Experimental results

By experiment, one obtains for UPd2Al3 (hexagonal) a Sommerfeld coefficient of 115.2 mJ/(mol K²).

By experiment, one obtains for UAs2 (powder) a Sommerfeld coefficient of 5.7 mJ/(mol K²).

By experiment, one obtains for Mn3Ga (I4/mmm, polycrystal, tetragonal DO22, fit below 5 K) a Sommerfeld coefficient of 19 mJ/(mol K²).

Measurements on YbBiPd (heavy-fermion low-temperature C/T) yield a Sommerfeld coefficient of 240 mJ/(mol K²).

Measurements on CeB6 (Pm-3m, CaB6 type, low-temperature value, ordered state, zero field) yield a Sommerfeld coefficient of 300.3 mJ/(mol K²).

Measurements on Sc0.756In0.244 (P63/mmc, DO19, in 9.98 T field, spin fluctuations quenched) yield a Sommerfeld coefficient of 10.7 mJ/(mol K²).

Measurements on CeNi2Ge2 yield a Sommerfeld coefficient of 350 mJ/(mol K²).

Measurements on SmFe4As12 (polycrystal, filled skutterudite) yield a Sommerfeld coefficient of 170 mJ/(mol K²).

By experiment, one obtains for Pu (δ) a Sommerfeld coefficient of 53 mJ/(mol K²).

Measurements on UPt3 (heavy fermion, low-temperature limit) yield a Sommerfeld coefficient of 448 mJ/(mol K²).

By experiment, one obtains for UPt5 a Sommerfeld coefficient of 85.2 mJ/(mol K²).

By experiment, one obtains for Nb3Ga (Pm-3n, A15) a Sommerfeld coefficient of 46 mJ/(mol K²).

Measurements on Ce5Rh4 (from above the ordering temperature) yield a Sommerfeld coefficient of 450 mJ/(mol K²).

Measurements on NbC0.86 (Fm-3m, B1 (NaCl type)) yield a Sommerfeld coefficient of 2.21 mJ/(mol K²).

By experiment, one obtains for NpSn3 (Pm-3m, AuCu3 type, paramagnetic state, above the Néel temperature) a Sommerfeld coefficient of 242 mJ/(mol K²).

Measurements on Ga (pseudotetragonal) yield a Sommerfeld coefficient of 0.598 mJ/(mol K²).

By experiment, one obtains for UPt3 (magnetically ordered state) a Sommerfeld coefficient of 448 mJ/(mol K²).

By experiment, one obtains for Ir a Sommerfeld coefficient of 3.18 mJ/(mol K²).

Measurements on UCd11 (from fit above 8 K, above the magnetic transition) yield a Sommerfeld coefficient of 840 mJ/(mol K²).

By experiment, one obtains for CeSi1.90 (tetragonal, zero field, fit with T^3 ln T spin-fluctuation term) a Sommerfeld coefficient of 184.61 mJ/(mol K²).

Measurements on Tm (P63/mmc, hcp) yield a Sommerfeld coefficient of 20 mJ/(mol K²).

By experiment, one obtains for LiV2O4 (spinel) a Sommerfeld coefficient of 420 mJ/(mol K²).

By experiment, one obtains for URh2Ge2 a Sommerfeld coefficient of 305 mJ/(mol K²).

Measurements on Ni (low temperature) yield a Sommerfeld coefficient of 7.02 mJ/(mol K²).

By experiment, one obtains for Ti (normal state) a Sommerfeld coefficient of 3.35 mJ/(mol K²).

By experiment, one obtains for VC0.83 a Sommerfeld coefficient of 2.8 mJ/(mol K²).

By experiment, one obtains for V (bcc) a Sommerfeld coefficient of 9.9 mJ/(mol K²).

By experiment, one obtains for Li a Sommerfeld coefficient of 1.75 mJ/(mol K²).

Measurements on CePt4Ge12 (polycrystal, filled skutterudite, normal state) yield a Sommerfeld coefficient of 86 mJ/(mol K²).

Measurements on Pr1.5Ce0.5Sr2Cu2NbO10 (insulating cuprate) yield a Sommerfeld coefficient of 148.6 mJ/(mol K²).

Measurements on Tm (P63/mmc, hcp, from 2.5-10 K data) yield a Sommerfeld coefficient of 14.41 mJ/(mol K²).

Measurements on Ta (cubic) yield a Sommerfeld coefficient of 5.7 mJ/(mol K²).